Simulation summary

## La2 Mn3 O9 Sr1 (space group P-3c1)
r2SCAN+U results
conventional cell volume: 351.3 Å³
number of formula units Z: 2

## Sr2PdCuN (space group P4/mmm)
r²SCAN results
conventional cell volume (Z = 1): 103.7 Å³
volume per atom: 20.74 Å³

## As1 Mg2 P1 Sr1 (space group I4mm)
PET-OMAD-S (machine-learned potential) results
conventional cell volume: 229.4 Å³
number of atoms in the cell: 10
volume per atom: 22.94 Å³

## As2O3 (arsenic(III) oxide) (space group P-1)
LDA results
conventional cell volume: 320.4 Å³
number of formula units Z: 4

## Li1 N2 Pt1 Sr2 (space group Pmmm)
r²SCAN results
conventional cell volume (Z = 1): 111.8 Å³
volume per atom: 18.63 Å³

## As1 Br6 Fr2 Na1 (space group Fm-3m)
HSE results
conventional cell volume: 1425 Å³
number of atoms in the cell: 40

## Cu2 Ge1 O6 Zr1 (space group I4/mmm)
r²SCAN results
conventional cell volume (20 atoms): 246.8 Å³

## S1 Sb2 Zr2 (space group I4/mmm)
GGA-PBEsol results
conventional cell volume (10 atoms): 357.8 Å³

## CuMoO4 (copper molybdate) (space group Pnma)
r2SCAN+U+rVV10 results
conventional cell volume: 311.0 Å³
number of formula units Z: 4

## Cu3Ir (space group Pm-3m)
PET-OMAD-S (machine-learned potential) results
conventional cell volume: 48.29 Å³
number of atoms in the cell: 4

## SbSI (space group C2/m)
r2SCAN+D4 results
conventional cell volume (12 atoms): 396.6 Å³
volume per atom: 33.05 Å³

## ScOF (space group Pnma)
r²SCAN results
conventional cell volume: 133.4 Å³
number of atoms in the cell: 12
volume per atom: 11.12 Å³

## Cs1 Hg2 Tl9 (space group I4_1/amd)
r²SCAN results
conventional cell volume (48 atoms): 1543 Å³

## Mn2BeB2 (space group Cmmm)
r²SCAN results
conventional cell volume: 83.50 Å³
number of atoms in the cell: 10

## TiVO4 (space group I41md)
MACE-MPA-0 (machine-learned potential) results
conventional cell volume: 252.7 Å³
number of atoms in the cell: 24
volume per atom: 10.53 Å³

## BaSb3 (space group P21/c)
PET-MAD-S 1.6 (machine-learned potential) results
conventional cell volume: 590.5 Å³
number of formula units Z: 4